Simulation summary

HSE predicts that interstitial O in BiPO4 in P21/m (remark: further charges may be stable) has a (+/0) donor level above the valence band of 0.91 eV, a (+/0) donor level below the conduction band of 4.38 eV, a (0/2-) transition level above the valence band of 2.48 eV and a (0/2-) transition level below the conduction band of 2.81 eV.
r2SCAN+rVV10 with HSE06 band edges gives the point defect Er_{Ba} in orthorhombic BaGa2Se4 in Cccm (remark: 4f levels left out) a (+/0) donor level above the valence band of 2.75 eV and a (+/0) donor level below the conduction band of 0.06 eV.
r2SCAN with HSE06 band edges gives the point defect Va_{O} in β-zinc(II) oxalate (on the 4e position, fractional coordinates 0.36, 0.71, 0.64) (remark: further charges may be stable) a (2+/0) transition level above the valence band of 1.98 eV, a (2+/0) transition level below the conduction band of 3.20 eV, a (0/-) acceptor level above the valence band of 4.05 eV, a (0/-) acceptor level below the conduction band of 1.13 eV, a (-/2-) double acceptor level above the valence band of 4.46 eV and a (-/2-) double acceptor level below the conduction band of 0.72 eV.
DD-RSH-CAM predicts that the point defect Ge_{Mg} in orthorhombic magnesium germanium nitride (remark: further charges may be stable) has a (2+/0) transition level above the valence band of 3.76 eV and a (2+/0) transition level below the conduction band of 1.09 eV.
DD-RSH-CAM predicts that the point defect Va_{Na} in monoclinic Na2Ga2GeO6 in C2/m (remark: further charges may be stable) has a (0/-) acceptor level above the valence band of 2.14 eV and a (0/-) acceptor level below the conduction band of 5.04 eV.
r2SCAN+rVV10 with HSE06 band edges gives As on Se's site in ZrSe3 in P21/m (site 2e at 0.61 0.25 0.83) a (+/0) donor level above the valence band of 0.04 eV, a (+/0) donor level below the conduction band of 1.00 eV, a (0/-) acceptor level above the valence band of 0.50 eV and a (0/-) acceptor level below the conduction band of 0.54 eV.
r2SCAN with HSE06 band edges gives Cl on O's site in brannerite-type CdV2O6 in C2/m (site 4i at 0.33 0 0.87) (remark: further charges may be stable) a (+/0) donor level above the valence band of 2.36 eV and a (+/0) donor level below the conduction band of 1.33 eV.
r2SCAN with HSE06 band edges gives Ti on Bi's site in Bi2Ti4O11 in C2/c (remark: further charges may be stable) a (+/0) donor level above the valence band of 2.94 eV.
PBE0 gives Ta on Zr's site next to a vacancy of Zr in monoclinic ZrO2 in P21/c (remark: the host may rearrange around Ta_Zr–v_Zr(+1); the host may rearrange around Ta_Zr–v_Zr(0)) a (+/0) donor level above the valence band of 2.10 eV.
DD-RSH-CAM predicts that the point defect Va_{O} in hexagonal BaHfSi3O9 in P-6c2 (on the crystallographic 6k site with (x, y, z) = (0.42, 0.28, 0.25)) has a (2+/0) transition level above the valence band of 4.50 eV, a (2+/0) transition level below the conduction band of 4.33 eV, a (0/-) acceptor level above the valence band of 7.91 eV, a (0/-) acceptor level below the conduction band of 0.92 eV, a (-/2-) double acceptor level above the valence band of 8.61 eV and a (-/2-) double acceptor level below the conduction band of 0.22 eV.
r2SCAN with HSE06 band edges predicts that interstitial O in monoclinic Y2O3 in C2/m (remark: further charges may be stable) has a (+/0) donor level above the valence band of 0.31 eV, a (+/0) donor level below the conduction band of 5.30 eV, a (0/2-) transition level above the valence band of 2.41 eV and a (0/2-) transition level below the conduction band of 3.20 eV.
HSE gives the point defect Cu_{La} in monoclinic LaCuS2 in P21/c a (-/2-) double acceptor level above the valence band of 0.93 eV and a (-/2-) double acceptor level below the conduction band of 1.27 eV.
r2SCAN with HSE06 band edges predicts that the point defect H_{i} in triclinic Sr2Sc2(B2O5)(BO3)2 in P-1 has a (+/-) transition level above the valence band of 3.71 eV and a (+/-) transition level below the conduction band of 2.76 eV.
HSE predicts that the point defect H_{i} in rhombohedral ordered Cd0.5Zn0.5Te in R3m has a (+/-) transition level above the valence band of 1.01 eV and a (+/-) transition level below the conduction band of 0.67 eV.
HSE predicts that the point defect Va_{B} in diboron trioxide-II has a (2-/3-) triple acceptor level above the valence band of 4.95 eV and a (2-/3-) triple acceptor level below the conduction band of 5.69 eV.
HSE predicts that the point defect N_{O} in cubic Ca6SnO8 in Fm-3m (on the 24e position, fractional coordinates 0.22, 0, 0) has a (+/0) donor level above the valence band of 1.30 eV and a (+/0) donor level below the conduction band of 3.61 eV.